Cu2Ge2MoTe5 (P-1, triclinic); r²SCAN+rVV10; volume 25.3 Å³/atom